DFT results

tetraindium tritelluride (Pnnm, No. 58) by optB88-vdW → unit cell volume 935.5 Å³, number of formula units Z 4
GdKO₃Pd (C2/m, No. 12) by r²SCAN → volume of the conventional unit cell (Z = 4) 361.7 Å³
Ac2Sc4O8IBr (I4/mmm) by PBEsol → cell volume V 544.6 Å³, number of atoms in the cell 32
MgPRh (P6₃/mmc, No. 194) by r2SCAN+rVV10 → cell volume V (Z = 2) 98.58 Å³, volume per atom 16.43 Å³
CLa₂Se (R3̄m, No. 166) by PET-OMat-S (machine-learned potential) → unit cell volume (hexagonal axes) 297.0 Å³, number of formula units Z 3
CoNiGe2 (Pmn21) by PBE → unit cell volume 107.8 Å³, number of atoms in the cell 8, volume per atom 13.48 Å³
CoPd5ZnS2 (I-4m2) by PBEsol → conventional cell volume 262.3 Å³, number of formula units Z 2
Ti3Sb (Pm-3n) by PBE → conventional cell volume (8 atoms) 142.3 Å³, volume per atom 17.78 Å³